Computed values

Compound & Space group & Method & Result \\
\hline
Al2VO5 & Cmcm & r²SCAN+U & calculated density 3.82 g/cc \\
ordered Mg$_{0.4}$Hg$_{0.4}$Zn$_{0.2}$Se & I$\bar{4}$m2, tetragonal & r²SCAN & calculated density 5.636 g/cc; average distance from each atom to its closest neighbor 2.574 Å; lattice parameter a 4.232 Å; unit-cell parameter c 29.94 Å; average Mg-site bond length (4 nearest neighbors) 2.567 Å \\